We ran PBEsol+D3 on RbNa<sub>2</sub>Ag<sub>3</sub>P<sub>2</sub> (R-3m) and found that its hole mass (harmonic mean over directions) is 0.213 m_e.

When Tl<sub>2</sub>OsCl<sub>4</sub>F<sub>2</sub> (C2/m) is calculated with r2SCAN+rVV10, the electron mass (at 23° from [101]) is 9.6 m_e, the electron mass (along b) is 10 m_e and the electron mass (at 14° from [10−1]) is 49 m_e.

When Pb<sub>3</sub>ZrTiSnO<sub>9</sub> (Cm) (-1.5% biaxial strain in the (010) plane, other dimensions held) is calculated with mBJ, the hole mass (harmonic mean over directions) is 0.768 m_e.

We ran r²SCAN on CuAu<sub>6</sub>Zn<sub>8</sub> (R-3) and found that its states at the Fermi level is 0.30 per eV per atom.

We ran r²SCAN on Hf<sub>3</sub>Ru<sub>2</sub>Cu (P4/mmm) and found that its permittivity at 633 nm (ε1) is 1.4 and its permittivity at 633 nm (ε2) is 20.

When Ti<sub>6</sub>CrGa<sub>5</sub> (Immm) is calculated with r²SCAN, the site moments (Cr) is -2.78 μB.

We ran r2SCAN+rVV10 with HSE06 band edges on the CdS (10-10) (P6<sub>3</sub>mc)/MgSe<sub>2</sub> (100) (Pa-3) interface and found that its valence offset (film less substrate) is -0.530 eV and its conduction offset (film less substrate) is -1.00 eV.

We ran r²SCAN on LaCoIr<sub>2</sub>Ga<sub>4</sub> (R-3m) and found that its volume is 17.0 Å³/atom.

We ran r2SCAN+U+rVV10 shifted to the HSE06 gap on MnThI<sub>6</sub> (P-31m) and found that its refractive index at 589 nm (across c) is 2.21 and its refractive index at 589 nm (along c) is 2.31.

We ran r2SCAN+rVV10 with HSE06 band edges on interstitial H in Bi2MgSe4 (R-3m) (in the growth that favours it most) and found that its formation energy with Fermi level in mid gap is 1.46 eV.

When Ce<sub>2</sub>WC<sub>2</sub> (P4<sub>2</sub>/mnm) is calculated with r²SCAN, the states at the Fermi level is 1.00 per eV per atom.

We ran r2SCAN+U on O₆PbPuSr₂ (No. 14) and found that its energy above hull is 79 meV/atom and its density is 7.48 g/cm³.

We ran r²SCAN on Zn<sub>2</sub>PdO<sub>4</sub> (Imma) and found that its energy above hull is 19 meV/atom, its cohesive energy is 3.79 eV/atom and its density is 6.50 g/cm³.

We ran r²SCAN on BaLa<sub>2</sub>O<sub>4</sub> (Fd-3m) and found that its net moment is 0.00 μB/atom.

When CuV<sub>2</sub>O<sub>6</sub> (C2/c) is calculated with r2SCAN and HSE06, the static permittivity is 9.1.

When n-type carriers in Li<sub>3</sub>N (P6/mmm) is calculated with HSE06 + SOC, the Seebeck coefficient at 300 K (doping 1e+18 per cm³) is -406 μV/K, the Seebeck coefficient at 300 K (doping 1e+19 per cm³) is -232 μV/K, the Seebeck coefficient at 300 K (doping 1e+20 per cm³) is -118 μV/K and the Seebeck coefficient at 300 K (doping 1e+21 per cm³) is -33 μV/K.